Crystal & Symmetry & Theory & Reflectivity for light of wavelength 450 nm [%] & Reflectivity for light of wavelength 550 nm [%] & Reflectivity for light of wavelength 633 nm [%] & Reflectivity for light of wavelength 650 nm [%] \\
\hline
tetragonal Ba2MgZn4Sn3 & P-4m2 & r²SCAN & 54 & 55 & 53 & 52 \\
RhPt3Ge2 & Pmc21 & r²SCAN & 49 & 51 & 55 & 55 \\
tetragonal Ba2Ir3InSn4 & P-4m2 & r²SCAN & 36 & 54 & 60 & 59 \\
UAuGe & P63/mmc & r²SCAN & 45 & 50 & 52 & 51 \\
CaRh2Ga & P63/mmc & r²SCAN & 56 & 63 & 64 & 65 \\
orthorhombic Ba3Mg2In & Cmmm & r²SCAN & 50 & 56 & 58 & 58 \\
orthorhombic TaMnCoIr & Pmmm & r²SCAN & 53 & 49 & 49 & 49 \\
monoclinic Ba4SrAu4 & C2/m & r²SCAN & 72 & 72 & 67 & 67 \\
tetragonal Hf4ZnGa11 & P4mm & r²SCAN & 61 & 61 & 60 & 59 \\
orthorhombic Sr3MgAl & Cmcm & r²SCAN & 56 & 52 & 58 & 62 \\
monoclinic RbK2SnSb3 & Cm & r2SCAN+rVV10 & 37 & 36 & 33 & 33 \\
orthorhombic Ba2Ag3Ge & Pmm2 & r²SCAN & 47 & 52 & 52 & 52 \\
tetragonal Y2Pt3GaGe4 & P-4m2 & r²SCAN & 50 & 49 & 50 & 50 \\
BaSr2Zn2Ge2 & R-3m & r2SCAN+rVV10 & 43 & 46 & 45 & 45 \\
NiCu5 & Amm2 & r²SCAN & 61 & 65 & 68 & 69 \\
monoclinic Pt2CuAu & C2/m & r²SCAN & 59 & 65 & 67 & 68 \\
orthorhombic BaAg2AsSe4 & I222 & r2SCAN+rVV10 & 24 & 30 & 34 & 35 \\
Ca4Pd2AgAu & R-3m & r²SCAN & 47 & 70 & 74 & 74 \\
tetragonal BaPd2Ge2 & I4/mmm & r²SCAN & 41 & 62 & 63 & 63 \\
orthorhombic Ca2In5Bi & Pbam & r²SCAN & 77 & 78 & 79 & 80 \\
orthorhombic ScMg2Au2 & Pmmn & r²SCAN & 53 & 60 & 61 & 61 \\
SrNiSnAs & Cmcm & r²SCAN & 42 & 50 & 48 & 48 \\
hexagonal PaOsSn & P-62m & r²SCAN & 54 & 53 & 51 & 51 \\
BiO2 & P42/mnm & r²SCAN & 21 & 14 & 7 & 6 \\
hexagonal La3RuPt2Sn3 & P-62m & r²SCAN & 45 & 45 & 51 & 52 \\
Zr2CrNiIr2Al2 & P-4m2 & r²SCAN & 46 & 47 & 50 & 50 \\
tetragonal Ba2Ge2Bi & P4/mbm & r2SCAN+rVV10 & 45 & 52 & 52 & 52 \\
RuRh9Pt2 & P4/mmm & r²SCAN & 77 & 81 & 81 & 82 \\
tetragonal Ba4IrAu & I4/mcm & r²SCAN & 33 & 34 & 36 & 38 \\
orthorhombic V5Co & Cmmm & r²SCAN & 54 & 59 & 62 & 62 \\
cubic Y4PtGa12 & Im-3m & r²SCAN & 62 & 60 & 62 & 62 \\
orthorhombic Y2AlS & Cmcm & r²SCAN & 35 & 45 & 49 & 49 \\